Calculated properties

We ran DFT-r2SCAN on rubidium silver scandium fluoride (Rb2AgScF6) in Fm-3m and found that its magnetic moment is 0.00 μB per formula unit.
When silver manganese gold fluoride (Ag6Mn5AuF36) in P-1 is calculated with r2SCANh (remark: the magnetic order is undecided), the total magnetic moment is 10.00 μB/formula unit.
We ran DFT-r2SCAN on TiY2GeO7 in Cm and found that its total spin moment is 0.00 μB per formula unit.
We ran DFT-r2SCAN on barium iron fluoride (BaFeF4) in Cmc21 and found that its magnetic moment is 0.00 μB per formula unit.
When Y2PtSi3 in P6/mmm is calculated with DFT-r2SCAN, the total magnetic moment is 0.00 μB/formula unit.
We ran DFT-r2SCAN on sodium copper oxide (NaCu2O2) in Pnma and found that its net moment per formula unit is 0.00 μB.
We ran optB88-vdW+SOC on intermetallic CoPt6In in P4/mmm (remark: not the ground state) and found that its total magnetic moment per formula unit is 2.78 μB.
We ran r2SCAN+rVV10 on CoZrSe2I2 in P-3m1 and found that its magnetic moment is 0.00 μB/formula unit.